- Be2Ge2As3P (space group C2), substitutional Sb on the Ge site, optimal growth conditions for forming the defect: r²SCAN with HSE06 band edges formation energy ΔE_f with the Fermi level at the center of the bandgap 1.08 eV
- RbYS2 (space group R-3m), substitutional Cr on the Y site, optimal growth conditions for forming the defect: r²SCAN+rVV10 with HSE06 band edges (remark: further charges may be stable) formation energy ΔE_f with the Fermi level at the center of the bandgap 0.77 eV
- GaS (space group R-3m), substitutional F on the S site, optimal growth conditions for forming the defect: r²SCAN+rVV10 with HSE06 band edges (remark: further charges may be stable) formation energy ΔE_f with the Fermi level at the center of the bandgap 1.69 eV
- Bi4V2O11 (space group P-1), substitutional Eu on the Bi site, 2i site, fractional coordinates 0.25, 0.47, 0.66, growth regime where this defect forms most readily: r²SCAN with HSE06 band edges formation energy ΔE_f with the Fermi level at the center of the bandgap 0.21 eV
- Zn3(AsO4)2 (space group P2_1/c), substitutional Al on the Zn site, 2a site, fractional coordinates 0, 0, 0, growth limit where the defect forms most readily: r²SCAN with HSE06 band edges (remark: further charges may be stable) formation energy ΔE_f with the Fermi level at the center of the bandgap -0.08 eV
- SrAl2S4 (space group Fddd), substitutional Si on the Al site, 32h site at (0.12, 0.26, 0.75), under the most favorable growth conditions for the defect: r²SCAN with HSE06 band edges (remark: further charges may be stable) formation energy ΔE_f with the Fermi level at the center of the bandgap 0.33 eV
- double perovskite Ca2ScSbO6, Ca vacancy, optimal growth conditions for forming the defect: r²SCAN with HSE06 band edges (remark: further charges may be stable) formation energy ΔE_f with the Fermi level at the center of the bandgap 0.95 eV
- Cu3VSe4 (space group P-43m), substitutional Si on the vanadium site, optimal growth conditions for forming the defect: r²SCAN with HSE06 band edges (remark: further charges may be stable) formation energy ΔE_f with the Fermi level at the center of the bandgap 0.91 eV